Computed values

| crystal | space group | theory | magnetic anisotropy field [T] | magnetic hardness parameter | bound on the energy product [kJ/m³] | spin magnetisation [T] |
|---|---|---|---|---|---|---|
| Ni14PdPt | Amm2 | r²SCAN with spin–orbit coupling | 1.8 | 1.10 | 107 | 0.73 |